Computed values

rhombohedral TaCo3 (R-3m) by DFT-PBEsol -> unit cell volume (hexagonal axes, Z = 9) 415.0 Å³
trigonal Rh2SiB (P-3m1) by DFT (r2SCAN) -> unit cell volume 48.56 Å³, number of formula units Z 1, volume per atom 12.14 Å³
BaSrLaAlS5 (Ima2) by hybrid DFT (HSE06) -> volume of the unit cell (Z = 4) 882.0 Å³
rhombohedral PbZrO3 (R3m) by PET-OMat-S (machine-learned potential) -> unit cell volume (hexagonal axes, 15 atoms) 225.7 Å³
monoclinic BiSbO4 (P2_1/c) by DFT (r2SCAN) -> conventional cell volume 353.5 Å³, number of atoms in the cell 24
HfZrS2Se2 (P-3m1) by MACE-MPA-0+D3(BJ) (machine-learned potential) -> unit cell volume 140.8 Å³, number of formula units Z 1
cubic MgZn3S4 (P-43m) by DFT (r2SCAN) -> unit cell volume 162.6 Å³, number of formula units Z 1, volume per atom 20.33 Å³
tetragonal CuTlTe2 (P-4m2) by BEEF-vdW -> unit-cell volume 135.0 Å³, number of atoms in the cell 4